nickel selenide (Ni₂Se₃) [No. 167], (101̄1) facet, film 7.5 angstroms in thickness by PBEsol+DMFT → largest lasting moment of a d shell in the paramagnet 0.225 μB, largest instantaneous moment of a d shell 1.098 μB, mass enhancement of the quasiparticles 1.290
Hf2Ir2Co2SnAl [P-4m2] by PBEsol+DMFT → largest lasting moment of a d shell in the paramagnet 0.988 μB, largest instantaneous moment of a d shell 1.577 μB, mass enhancement of the quasiparticles 3.182
Mn6NiBi2 [P-62m] by PBEsol+DMFT → largest lasting moment of a d shell in the paramagnet 3.726 μB, largest instantaneous moment of a d shell 3.835 μB
Ir2CoGe4 [C2/m] by PBEsol+DMFT → largest lasting moment of a d shell in the paramagnet 0.082 μB, largest instantaneous moment of a d shell 1.346 μB, mass enhancement of the quasiparticles 1.078
MoPt₂Se₃Te₃ [No. 8] by PBEsol+DMFT → largest lasting moment of a d shell in the paramagnet 1.928 μB, largest instantaneous moment of a d shell 2.493 μB
intermetallic Li₂RhIn [No. 216], constrained to the Li₂AgIn lattice by PBEsol+DMFT → largest lasting moment of a d shell in the paramagnet 0.059 μB, largest instantaneous moment of a d shell 1.103 μB, mass enhancement of the quasiparticles 1.093
intermetallic NiPt₂Ag₅ [No. 65] by PBEsol+DMFT → largest lasting moment of a d shell in the paramagnet 0.789 μB, largest instantaneous moment of a d shell 1.054 μB
hafnium vanadium aluminum nitride (HfVAl₂N₂) [No. 38] by PBEsol+DMFT → largest lasting moment of a d shell in the paramagnet 0.589 μB, largest instantaneous moment of a d shell 1.917 μB, mass enhancement of the quasiparticles 1.399
LiHfRhPb [F-43m] by PBEsol+DMFT → largest lasting moment of a d shell in the paramagnet 0.000 μB, largest instantaneous moment of a d shell 1.183 μB
MnCo2Sn [Fm-3m] by PBEsol+DMFT → largest lasting moment of a d shell in the paramagnet 3.514 μB, largest instantaneous moment of a d shell 3.670 μB
intermetallic Fe₇Al₂ [No. 164] by PBEsol+DMFT → largest lasting moment of a d shell in the paramagnet 2.220 μB, largest instantaneous moment of a d shell 2.540 μB
TaVCSe₂ [No. 156], constrained to the TaNbCSe₂ lattice by PBEsol+DMFT → largest lasting moment of a d shell in the paramagnet 0.146 μB, largest instantaneous moment of a d shell 1.803 μB, mass enhancement of the quasiparticles 1.148